crystal & symmetry & theory & magnetic moment [μB per atom] \\
\hline
Ag4Br5Cl & Cm & r2SCAN+rVV10 & 0.00 \\